Li3Sb in Fm-3m, -2.25% uniaxial strain along [111], other dimensions held by r²SCAN (remark: doubtful) -> shortest Sb–neighbor distance in the first coordination shell 2.776 Å